{"formula": "WMo2Si6", "sg": "#21", "xc": "PET-OMAD-S (machine-learned potential)", "lowest optical phonon at the zone centre (negative if imaginary) [cm⁻¹]": 160.2, "mean linear thermal expansion coefficient at 300 K [10⁻⁶/K]": 7.594, "mean Grüneisen parameter at 300 K": 1.757, "heat capacity at constant pressure at 300 K [J/(mol K)]": 194.58, "entropy at 298.15 K [J/(mol K)]": 192.15}
{"formula": "YScSb2", "sg": "#166", "xc": "PBEsol", "lowest optical phonon at the zone centre (negative if imaginary) [cm⁻¹]": 122.9, "mean linear thermal expansion coefficient at 300 K [10⁻⁶/K]": 10.46, "mean Grüneisen parameter at 300 K": 1.433, "heat capacity at constant pressure at 300 K [J/(mol K)]": 97.48, "entropy at 298.15 K [J/(mol K)]": 149.96}
{"formula": "InGaAl2P4", "sg": "#38", "xc": "PET-OMAD-S (machine-learned potential)", "lowest optical phonon at the zone centre (negative if imaginary) [cm⁻¹]": 54.49, "mean linear thermal expansion coefficient at 300 K [10⁻⁶/K]": 3.818, "mean Grüneisen parameter at 300 K": 0.529, "heat capacity at constant pressure at 300 K [J/(mol K)]": 172.88, "entropy at 298.15 K [J/(mol K)]": 205.68}
{"formula": "Al2Se3", "sg": "#44", "xc": "r2SCAN", "lowest optical phonon at the zone centre (negative if imaginary) [cm⁻¹]": 59.92, "mean linear thermal expansion coefficient at 300 K [10⁻⁶/K]": 8.456, "mean Grüneisen parameter at 300 K": 0.554, "heat capacity at constant pressure at 300 K [J/(mol K)]": 112.35, "entropy at 298.15 K [J/(mol K)]": 156.25, "experimental value": "Al2Se3 (phase not stated): heat capacity = 28.195 cal/(mol K) (298 K), standard entropy = 157 J/(mol K) (298 K)"}
{"formula": "CaSnSe2", "sg": "R-3m", "xc": "LDA", "lowest optical phonon at the zone centre (negative if imaginary) [cm⁻¹]": 69.26, "mean linear thermal expansion coefficient at 300 K [10⁻⁶/K]": 15.77, "thermal expansion coefficient across the c axis at 300 K [10⁻⁶/K]": 18.58, "thermal expansion coefficient along the c axis at 300 K [10⁻⁶/K]": 10.15, "mean Grüneisen parameter at 300 K": 1.733, "heat capacity at constant pressure at 300 K [J/(mol K)]": 98.92}
{"formula": "Mg3Ga", "sg": "#221", "xc": "PBEsol", "lowest optical phonon at the zone centre (negative if imaginary) [cm⁻¹]": 135.3, "mean linear thermal expansion coefficient at 300 K [10⁻⁶/K]": 26.05, "mean Grüneisen parameter at 300 K": 1.774, "heat capacity at constant pressure at 300 K [J/(mol K)]": 99.20, "entropy at 298.15 K [J/(mol K)]": 137.48}
{"formula": "CrB-type YSi", "xc": "PET-OMAD-S (machine-learned potential)", "lowest optical phonon at the zone centre (negative if imaginary) [cm⁻¹]": 148.4, "mean linear thermal expansion coefficient at 300 K [10⁻⁶/K]": 9.062, "mean Grüneisen parameter at 300 K": 1.337, "heat capacity at constant pressure at 300 K [J/(mol K)]": 45.96, "entropy at 298.15 K [J/(mol K)]": 56.14}
{"formula": "Sr2Ge", "sg": "#225", "xc": "LDA", "lowest optical phonon at the zone centre (negative if imaginary) [cm⁻¹]": 120.4, "mean linear thermal expansion coefficient at 300 K [10⁻⁶/K]": 14.44, "mean Grüneisen parameter at 300 K": 1.204, "heat capacity at constant pressure at 300 K [J/(mol K)]": 74.37, "entropy at 298.15 K [J/(mol K)]": 132.81}
{"formula": "In2AsSb", "sg": "P3m1", "xc": "PBEsol", "lowest optical phonon at the zone centre (negative if imaginary) [cm⁻¹]": 33.12, "mean linear thermal expansion coefficient at 300 K [10⁻⁶/K]": 4.643, "thermal expansion coefficient across the c axis at 300 K [10⁻⁶/K]": 4.732, "thermal expansion coefficient along the c axis at 300 K [10⁻⁶/K]": 4.466, "mean Grüneisen parameter at 300 K": 0.521, "heat capacity at constant pressure at 300 K [J/(mol K)]": 96.28}
{"formula": "GeSiN2O", "sg": "#9", "xc": "r2SCAN", "lowest optical phonon at the zone centre (negative if imaginary) [cm⁻¹]": 172.1, "mean linear thermal expansion coefficient at 300 K [10⁻⁶/K]": 2.508, "mean Grüneisen parameter at 300 K": 0.392, "heat capacity at constant pressure at 300 K [J/(mol K)]": 75.60, "entropy at 298.15 K [J/(mol K)]": 64.05}
{"formula": "ordered In0.5Ga0.5Sb", "sg": "#21", "xc": "PBEsol", "lowest optical phonon at the zone centre (negative if imaginary) [cm⁻¹]": 22.99, "mean linear thermal expansion coefficient at 300 K [10⁻⁶/K]": 20.83, "mean Grüneisen parameter at 300 K": 2.200, "heat capacity at constant pressure at 300 K [J/(mol K)]": 51.54, "entropy at 298.15 K [J/(mol K)]": 100.18}
{"formula": "SnSi5C6", "sg": "#156", "xc": "PBEsol", "lowest optical phonon at the zone centre (negative if imaginary) [cm⁻¹]": 93.21, "mean linear thermal expansion coefficient at 300 K [10⁻⁶/K]": 2.321, "mean Grüneisen parameter at 300 K": 0.642, "heat capacity at constant pressure at 300 K [J/(mol K)]": 177.2, "entropy at 298.15 K [J/(mol K)]": 140.6}
{"formula": "Mg5STe4", "sg": "I-4m2", "xc": "PBEsol", "lowest optical phonon at the zone centre (negative if imaginary) [cm⁻¹]": 37.43, "mean electronic relative permittivity": 5.463, "mean linear thermal expansion coefficient at 300 K [10⁻⁶/K]": 2.331, "mean Grüneisen parameter at 300 K": 0.218, "heat capacity at constant pressure at 300 K [J/(mol K)]": 232.5, "entropy at 298.15 K [J/(mol K)]": 372.4}
{"formula": "Na2AgSn", "sg": "#216", "xc": "PBEsol", "lowest optical phonon at the zone centre (negative if imaginary) [cm⁻¹]": 80.30, "mean linear thermal expansion coefficient at 300 K [10⁻⁶/K]": 34.58, "mean Grüneisen parameter at 300 K": 2.030, "heat capacity at constant pressure at 300 K [J/(mol K)]": 103.80, "entropy at 298.15 K [J/(mol K)]": 173.44}
{"formula": "RuCuTi2", "sg": "#225", "xc": "PET-OMAD-S (machine-learned potential)", "lowest optical phonon at the zone centre (negative if imaginary) [cm⁻¹]": 109.6, "mean linear thermal expansion coefficient at 300 K [10⁻⁶/K]": 12.21, "mean Grüneisen parameter at 300 K": 2.179, "heat capacity at constant pressure at 300 K [J/(mol K)]": 96.20, "entropy at 298.15 K [J/(mol K)]": 137.40}
{"formula": "Ta3Cu", "sg": "#65", "xc": "PBEsol", "lowest optical phonon at the zone centre (negative if imaginary) [cm⁻¹]": 64.82, "mean linear thermal expansion coefficient at 300 K [10⁻⁶/K]": 7.947, "mean Grüneisen parameter at 300 K": 1.863, "heat capacity at constant pressure at 300 K [J/(mol K)]": 99.76, "entropy at 298.15 K [J/(mol K)]": 153.44}
{"formula": "BaSrSi", "sg": "#62", "xc": "PET-OMAD-S (machine-learned potential)", "lowest optical phonon at the zone centre (negative if imaginary) [cm⁻¹]": 48.03, "mean linear thermal expansion coefficient at 300 K [10⁻⁶/K]": 26.90, "mean Grüneisen parameter at 300 K": 1.857, "heat capacity at constant pressure at 300 K [J/(mol K)]": 75.96, "entropy at 298.15 K [J/(mol K)]": 133.32}
{"formula": "Ti2NbAl5", "sg": "#139", "xc": "r2SCAN", "lowest optical phonon at the zone centre (negative if imaginary) [cm⁻¹]": 160.8, "mean linear thermal expansion coefficient at 300 K [10⁻⁶/K]": 8.990, "mean Grüneisen parameter at 300 K": 1.475, "heat capacity at constant pressure at 300 K [J/(mol K)]": 180.64, "entropy at 298.15 K [J/(mol K)]": 185.20}
{"formula": "ordered Sn0.25Si0.75O2", "sg": "#47", "xc": "r2SCAN", "lowest optical phonon at the zone centre (negative if imaginary) [cm⁻¹]": 150.0, "mean linear thermal expansion coefficient at 300 K [10⁻⁶/K]": 4.812, "mean Grüneisen parameter at 300 K": 1.357, "heat capacity at constant pressure at 300 K [J/(mol K)]": 47.01, "entropy at 298.15 K [J/(mol K)]": 34.35}
{"formula": "BeSiP2", "sg": "#122", "xc": "PET-OMAD-S (machine-learned potential)", "lowest optical phonon at the zone centre (negative if imaginary) [cm⁻¹]": 173.5, "mean linear thermal expansion coefficient at 300 K [10⁻⁶/K]": 3.056, "mean Grüneisen parameter at 300 K": 0.452, "heat capacity at constant pressure at 300 K [J/(mol K)]": 75.36, "entropy at 298.15 K [J/(mol K)]": 68.96}
{"formula": "TiTaAl2", "sg": "#65", "xc": "PBEsol", "lowest optical phonon at the zone centre (negative if imaginary) [cm⁻¹]": 124.9, "mean linear thermal expansion coefficient at 300 K [10⁻⁶/K]": 7.921, "mean Grüneisen parameter at 300 K": 1.450, "heat capacity at constant pressure at 300 K [J/(mol K)]": 92.32, "entropy at 298.15 K [J/(mol K)]": 107.40}
{"formula": "GeSi2", "sg": "#12", "xc": "PET-OMAD-S (machine-learned potential)", "lowest optical phonon at the zone centre (negative if imaginary) [cm⁻¹]": 95.54, "mean linear thermal expansion coefficient at 300 K [10⁻⁶/K]": 2.696, "mean Grüneisen parameter at 300 K": 0.387, "heat capacity at constant pressure at 300 K [J/(mol K)]": 63.36, "entropy at 298.15 K [J/(mol K)]": 73.74}
{"formula": "ZrNiSi", "sg": "#62", "xc": "r2SCAN", "lowest optical phonon at the zone centre (negative if imaginary) [cm⁻¹]": 142.1, "mean linear thermal expansion coefficient at 300 K [10⁻⁶/K]": 8.194, "mean Grüneisen parameter at 300 K": 1.688, "heat capacity at constant pressure at 300 K [J/(mol K)]": 68.22, "entropy at 298.15 K [J/(mol K)]": 77.22}
{"formula": "RhPSe", "sg": "#198", "xc": "PBEsol", "lowest optical phonon at the zone centre (negative if imaginary) [cm⁻¹]": 141.3, "mean linear thermal expansion coefficient at 300 K [10⁻⁶/K]": 6.219, "mean Grüneisen parameter at 300 K": 1.407, "heat capacity at constant pressure at 300 K [J/(mol K)]": 65.91, "entropy at 298.15 K [J/(mol K)]": 70.20}